Calculated properties

## cubic Si(100)/tetragonal Sr2TiO4(001) interface
r²SCAN+rVV10 results
work of separation per unit area: 2.20 J/m^2
shortest interatomic distance across the interface: 1.74 Å
interfacial dipole: 4.11 eV

## UCl3·7H2O [P-1, #2]
r²SCAN+rVV10 results
U-projected spin moment magnitude from a calculation with spin-orbit coupling: 2.46 μB
net spin moment with SOC: 2.90 μB per formula unit

## Pt2B [P63/mmc]
hybrid DFT (HSE06) results
electronic density of states near the Fermi level (within about 0.2 eV): 0.487 states/eV per atom

## Ru3PtGa4 [Pmmm, #47]
DFT (r2SCAN) results
stiffness coefficient c44: 113 GPa
stiffness coefficient c55: 93.5 GPa
stiffness coefficient c66: 107 GPa